First-principles data

Br2 Cl1 K1 Mn1 (P4/mmm) / r2SCAN+U+rVV10 / Mn–Cl nearest-neighbor distance 2.47 Å / Mn–Br nearest-neighbor distance 2.67 Å / K–Br nearest-neighbor distance 3.64 Å
Y2WO6 (P212121), (010) surface, ending in half a plane of Y over 4 O, 3 O, YO, Y, 3 O, W2O, W2O, 3 O, Y, YO, 3 O, 4 O, 4 Y and 4 O / DFT (r2SCAN) / surface energy 1.14 J/m²